Computed values

Formula, Space group, Case, Theory, Result
Co1 Ni1 S4, "P2_1/c, No. 14", temperature: 300, Boltzmann equation in r2SCAN, "mean ratio of phonon line width to phonon frequency at 300 K (DFT-BTE, r2SCAN) 0.78 %; fraction of the phonon thermal conductivity carried by interband tunneling at 300 K (r2SCAN BTE) 2.15 %"
rhombohedral Sb2Te3, "R-3m, No. 166", temperature: 300, Boltzmann equation in r2SCAN+rVV10, "mean ratio of phonon line width to phonon frequency at 300 K (DFT-BTE, r2SCAN) 3.29 %; fraction of the phonon thermal conductivity carried by interband tunneling at 300 K (r2SCAN BTE) 10.11 %"
CuC4N2H4Cl2, "C2/m, No. 12", -, Boltzmann equation in r2SCAN+rVV10, "mean ratio of phonon line width to phonon frequency at 300 K (DFT-BTE, r2SCAN) 6.58 %"